| Formula | Space group | Method | Result |
|---|---|---|---|
| fluorite-type PtGa2 | Fm-3m | PET-OMat-S (machine-learned potential) | cell volume 218.2 Å³; number of atoms in the cell 12; volume per atom 18.18 Å³ |
| Ag | I4/mmm | r²SCAN | volume of the conventional unit cell (2 atoms) 34.80 Å³ |
| Co2Fe4Ni3 | C2/m | PET-OMat-S (machine-learned potential) | unit cell volume 201.2 Å³; number of atoms in the cell 18 |
| Mg7HgZn4O12 | P3m1 | r²SCANh | volume of the unit cell (24 atoms) 236.4 Å³; volume per atom 9.850 Å³ |
| Nb1 Ru4 Ta1 Ti2 | P4/mmm, #123 | r²SCAN | volume of the conventional unit cell 121.1 Å³; number of formula units Z 1 |
| TlUTeO6 | Imma | r²SCAN | cell volume 627.1 Å³; number of formula units Z 4 |
| BeGePAs | Cc | LDA | volume of the unit cell 288.2 Å³; number of formula units Z 4 |
| CePt3 | Pm-3m | r²SCAN | unit cell volume 71.28 Å³; number of atoms in the cell 4 |
| Lu2 O3 | R3m, #160 | PET-OMat-S+D3(BJ) (machine-learned potential) | conventional cell volume (hexagonal axes, 15 atoms) 209.2 Å³ |
| TaNbRu2 | P4/mmm | PBE | cell volume 64.26 Å³; number of formula units Z 1; volume per atom 16.07 Å³ |
| C1 Ge2 Si1 Sn4 | Amm2, #38 | r²SCAN | cell volume 401.6 Å³; number of atoms in the cell 16; volume per atom 25.10 Å³ |
| Ir1 Pt10 Rh1 | I4/mmm, #139 | HSE06 | volume of the unit cell 357.6 Å³; number of atoms in the cell 24 |
| Pb3 Te5 Zn2 | R-3m, #166 | PBEsol | cell volume (hexagonal axes, 30 atoms) 863.2 Å³ |
| Ga1 In1 P2 | P3m1, #156 | PET-MAD-S 1.6+D3(BJ) (machine-learned potential) | unit cell volume 90.46 Å³; number of atoms in the cell 4 |
| BaGeSiH | P4/nmm | r²SCAN | unit cell volume 171.9 Å³; number of formula units Z 2; volume per atom 21.49 Å³ |
| Al6 As5 P1 | C2, #5 | MACE-MPA-0 (machine-learned potential) | volume of the conventional unit cell 549.6 Å³; number of formula units Z 2 |
| CaPbCu4O6 | Pmm2 | PET-OMat-S (machine-learned potential) | cell volume (Z = 1) 164.1 Å³; volume per atom 13.68 Å³ |
| Al1 In1 S6 Si2 | Cm, #8 | rVV10 | conventional cell volume 431.9 Å³; number of atoms in the cell 20 |
| Mg1 Pb1 Se2 | P4/mmm, #123 | WC | cell volume 102.5 Å³; number of formula units Z 1 |
| Cs1 Se2 Y1 | R-3m, #166 | r²SCAN | volume of the unit cell (hexagonal axes) 391.4 Å³; number of atoms in the cell 12 |
| Be3 F1 N1 O1 | R3m, #160 | r²SCAN+rVV10 | unit-cell volume (hexagonal axes, 18 atoms) 129.8 Å³ |
| Al2 As2 Ca1 | R-3m, #166 | r²SCAN-L | unit cell volume (hexagonal axes) 346.6 Å³; number of atoms in the cell 15 |
| ZnGa2Se2 | R-3m | LDA | unit cell volume (hexagonal axes, Z = 3) 362.2 Å³; volume per atom 24.15 Å³ |
| In3 La1 | Pm-3m, #221 | r²SCAN | unit-cell volume (Z = 1) 108.3 Å³ |
| Ba2 Pb1 Se4 Sr1 | P2/m, #10 | SCAN | volume of the unit cell (Z = 1) 266.6 Å³ |
| TiTa2Al2 | P4/mbm | SCAN | unit cell volume 165.0 Å³; number of atoms in the cell 10; volume per atom 16.50 Å³ |
| N3 O1 P2 Rb1 | P2_1, #4 | r²SCAN+rVV10 | unit cell volume (14 atoms) 203.0 Å³; volume per atom 14.50 Å³ |
| Ag1 Cu2 Ni1 | R-3m, #166 | WC | volume of the unit cell (hexagonal axes, Z = 3) 150.4 Å³; volume per atom 12.53 Å³ |
| Cu1 F8 Mn1 Na4 | P4/mmm, #123 | PBE+U | volume of the unit cell (14 atoms) 201.0 Å³; volume per atom 14.36 Å³ |
| Cd2AlIn3O8 | R-3m | PBEsol | cell volume (hexagonal axes) 544.4 Å³; number of formula units Z 3; volume per atom 12.96 Å³ |
| As1 Ca1 Pd2 Si1 | Fmm2, #42 | PET-MAD-S 1.6 (machine-learned potential) | cell volume V (Z = 4) 360.3 Å³ |
| Si1 Te1 | Cmc2_1, #36 | r²SCAN+D3(BJ) | unit cell volume 229.2 Å³; number of atoms in the cell 8 |